* TiCrNaO4 in No. 74: r2SCAN+U Curie Weiss temperature -6.4 K
* IrCoKCl6 in No. 5: r2SCAN+U+rVV10 Curie Weiss temperature -0.67 K